compound  space group  method  electron phonon coupling lambda  three lowest branches share of lambda [%]  superconducting temperature [K]  superconducting temperature anisotropic [K]  superconducting temperature by McMillan's formula [K]  superconducting temperature by Allen and Dynes formula [K]
ThRuSi3  I4mm  PBEsol + spin-orbit coupling  0.38  21  0.24  0.25  0.29  0.29